Cu₂AlBiO₆ (space group R3, #146) / rSCAN / calculated electronic band gap: 0.00 eV